First-principles data

* L10 PtMn: DFT (PBEsol) unit cell volume 27.79 Å³, number of formula units Z 1, volume per atom 13.90 Å³
* monoclinic Mn2Fe3Ni5 (space group P2/m): MACE-MPA-0 (machine-learned potential) unit cell volume (10 atoms) 115.8 Å³
* monoclinic Mo2Ru2CN (space group Pm): r2SCAN+SOC unit cell volume 69.03 Å³, number of formula units Z 1, volume per atom 11.50 Å³
* cubic ReMn2Sn (space group Fm-3m): DFT (PBE) (remark: doubtful) unit cell volume (16 atoms) 222.8 Å³
* rhombohedral ordered In0.4Ga0.6P (space group R3m): DFT (r2SCAN) unit cell volume (hexagonal axes) 671.9 Å³, number of atoms in the cell 30, volume per atom 22.40 Å³
* tetragonal BaSrH2Cl2 (space group P4mm): DFT (r2SCAN) unit cell volume 129.0 Å³, number of formula units Z 1
* tetragonal GdRu4Sn6 (space group I-42m): DFT (PBEsol) unit cell volume (Z = 2) 455.5 Å³, volume per atom 20.70 Å³
* cubic HfSeS (space group F-43m): r2SCAN+rVV10 unit cell volume (48 atoms) 1156 Å³